First-principles data

Q: What does r²SCAN+U give for orthorhombic manganese(III) arsenate (space group Pnc2)?
A: The m_h* along b is 5.2 m0, the m_h* (∥ c) is 6.5 m0 and the hole eff. mass (a direction) is 7.2 m0.

Task: estimate the r²SCAN+U result for monoclinic AlVO3 (space group P2_1/m).
Answer: m_h* along b 4.3 m0 and hole eff. mass (a direction) 5.6 m0

Task: estimate the r²SCAN result for trigonal BaZnSbH (space group P3m1).
Answer: ab-plane hole mass 0.29 m0 and m_h* (∥ c) 1.7 m0

Task: estimate the r²SCAN+rVV10 result for trigonal Sr2TeCl2 (space group P-3m1).
Answer: ab-plane hole mass 0.99 m0 and m_h* (∥ c) 45 m0

Task: estimate the r²SCAN+rVV10 result for C8H8N2S2 (space group P21/c).
Answer: hole eff. mass (a direction) 2.0 m0, effective hole mass along the ab-plane normal 13 m0 and m_h* along b 28 m0

Task: estimate the r²SCAN+rVV10 result for SrHgNpBr6 (space group P312).
Answer: ab-plane hole mass 1.6 m0 and m_h* (∥ c) 1.0 m0

Q: What does r²SCAN give for tetragonal AgMgInF6 (space group P4_2nm)?
A: The ab-plane hole mass is 3.0 m0.

Task: estimate the r²SCAN+rVV10 result for C9H8N2O (space group P-1).
Answer: effective hole mass along a direction 26° from the a axis 1.5 m0, hole effective mass along a direction 17° from [111] 3.0 m0 and hole effective mass along a direction 17° from [01−1] 6.8 m0

Q: What does r²SCAN+rVV10 give for monoclinic Na2SiO2(OH)2·5H2O (space group P2_1)?
A: The effective hole mass along a direction 2° from the a axis is 6.8 m0 and the m_h* along b is 18 m0.

Task: estimate the r²SCAN+rVV10 result for monoclinic Na3La2TmTe6 (space group C2/m).
Answer: effective mass of holes at 7° to the ab-plane normal 0.86 m0, effective hole mass along a direction 7° from the a axis 0.98 m0 and m_h* along b 1.0 m0

Q: What does r²SCAN+rVV10 give for triclinic C10H11FeN4O3S (space group P-1)?
A: The hole effective mass along a direction 9° from [10−1] is 9.7 m0 and the hole effective mass along a direction 15° from [101] is 28 m0.

Q: What does r²SCAN+rVV10 give for orthorhombic Cs2PoS2 (space group Cmc2_1)?
A: The m_h* (∥ c) is 0.97 m0, the hole eff. mass (a direction) is 1.5 m0 and the m_h* along b is 4.9 m0.

Q: What does r²SCAN+rVV10 give for orthorhombic PbCdOF2 (space group Cmcm)?
A: The m_h* along b is 1.0 m0, the m_h* (∥ c) is 3.1 m0 and the hole eff. mass (a direction) is 3.2 m0.

Q: What does r²SCAN give for monoclinic Rb2K3IrO6 (space group C2/m)?
A: The effective mass of holes at 14° to the ab-plane normal is 16 m0, the m_h* along b is 26 m0 and the effective hole mass along a direction 14° from the a axis is 28 m0.

Task: estimate the r²SCAN+rVV10 result for orthorhombic Ba3AlP3 (space group Pnma).
Answer: m_h* along b 0.64 m0, m_h* (∥ c) 1.9 m0 and hole eff. mass (a direction) 7.3 m0

Q: What does r²SCAN+rVV10 give for monoclinic C10H11N3O2S (space group Cc)?
A: The effective hole mass along a direction 5° from the a axis is 5.3 m0, the m_h* along b is 13 m0 and the effective mass of holes at 5° to the ab-plane normal is 22 m0.